First-principles data

Task: estimate the DFT (PBEsol) result for Li4SrSb2 (R-3m).
Answer: volume of the unit cell (hexagonal axes) 473.4 Å³ and number of formula units Z 3

Q: What does DFT (PBEsol) give for AgPd5 (P4/mmm, No. 123)?
A: The volume of the unit cell is 89.12 Å³, the number of atoms in the cell is 6 and the volume per atom is 14.85 Å³.

Q: What does DFT-LDA give for BiNbSe4 (P-6m2, No. 187)?
A: The volume of the unit cell is 139.2 Å³ and the number of atoms in the cell is 6.

Q: What does DFT (PBEsol) give for HfO4Ti (P2/c, No. 13)?
A: The volume of the unit cell is 151.4 Å³ and the number of atoms in the cell is 12.

Q: What does DFT (PBEsol) give for O2Si (C2, No. 5)?
A: The volume of the unit cell (Z = 8) is 414.2 Å³ and the volume per atom is 17.26 Å³.

Q: What does r2SCAN meta-GGA give for Ge5Sn (P3m1, No. 156)?
A: The volume of the unit cell (Z = 1) is 149.1 Å³ and the volume per atom is 24.86 Å³.

Q: What does PET-OMat-S (machine-learned potential) give for AlP3Sb2 (Cm, No. 8)?
A: The volume of the unit cell is 249.3 Å³, the number of formula units Z is 2 and the volume per atom is 20.77 Å³.

Task: estimate the r2SCAN meta-GGA result for CaCoP2Ru (I-4m2, No. 119).
Answer: volume of the unit cell 159.8 Å³ and number of formula units Z 2

Q: What does PET-OMat-S (machine-learned potential) give for Ag2Al3Sr (P6/mmm, No. 191)?
A: The volume of the unit cell is 123.7 Å³ and the number of formula units Z is 1.

Task: estimate the r2SCAN meta-GGA result for AlBe2LiTe4 (Pc, No. 7).
Answer: volume of the unit cell (Z = 2) 415.4 Å³

Task: estimate the SevenNet-0 (machine-learned potential) result for Na2PbOTe (P4/mmm).
Answer: volume of the unit cell (5 atoms) 113.2 Å³

Task: estimate the r2SCAN+rVV10 result for F4Zr (I4_1/amd, No. 141).
Answer: volume of the unit cell (Z = 4) 238.0 Å³

Task: estimate the MACE-MPA-0 (machine-learned potential) result for Ba2O6RuZn (Fm-3m, No. 225) (remark: not the ground state).
Answer: volume of the unit cell 550.2 Å³ and number of formula units Z 4

Q: What does r2SCAN+U give for Bi2CoO5 (Cmc21)?
A: The volume of the unit cell (32 atoms) is 473.6 Å³.

Q: What does r2SCAN meta-GGA give for ZrSc7Sb4 (I-42m)?
A: The volume of the unit cell is 556.7 Å³ and the number of atoms in the cell is 24.

Q: What does r2SCAN meta-GGA give for Sc2AsO2 (I4/mmm)?
A: The volume of the unit cell (10 atoms) is 151.8 Å³.